Simulation summary

Q: What does DFT-HSE06 give for Cs2CaH2F2 (I4/mmm)?
A: The computed band gap is 4.57 eV.

Task: estimate the DFT-r2SCAN result for Hf2Zn2Al (Cmmm).
Answer: interband ε2 (0.5 eV) 49, interband ε2 (0.75 eV) 47, interband ε2 (1 eV) 43, interband ε2 (1.25 eV) 30, interband ε2 (1.5 eV) 24 and interband ε2 (2 eV) 18

Task: estimate the DFT-r2SCAN result for CsRbNa2Ti2O6 (Amm2) (+2.4% [100] uniaxial strain).
Answer: energy relative to the unstrained cell 5.502 meV/atom and uniaxial stress, positive in tension 4.789 GPa

Task: estimate the r2SCAN+U and HSE06 result for CrTa3(PO4)6 (R3).
Answer: elastic constant (C11) 144 GPa, elastic constant (C12) 22.5 GPa, elastic constant (C13) 50.0 GPa, elastic constant (C33) 74.9 GPa, elastic constant (C44) 59.0 GPa and elastic constant (C14) -12.1 GPa

Task: estimate the r2SCAN+rVV10 shifted to the HSE06 gap result for AuF2 (Immm).
Answer: computed onset above band gap 0.13 eV, onset of direct absorption at 10 per μm 2.82 eV, direct absorption at 589 nm 0.00 per μm and efficiency of an ideal solar cell 0.5 μm thick by direct absorption 6.5 %

Q: What does AM05 give for Ca3TaO6 (C2/m) (+3% equibiaxial strain in (100))?
A: The volume is 14.0 Å³/atom.

Task: estimate the DFT-r2SCAN result for LiZrGa (P4/nmm).
Answer: density 5.07 g/cm³, energy above competing phases 109 meV/atom, cohesive energy 3.74 eV/atom and states at Fermi level 0.54 per eV per atom

Task: estimate the DFT-r2SCAN result for Sr3MgIn12 (P4/mmm).
Answer: shear modulus 17.4 GPa, Young's modulus 43.9 GPa, Poisson ratio 0.26, density 6.27 g/cm³, hydrostatic bulk modulus 28.1 GPa and universal anisotropy index 1.7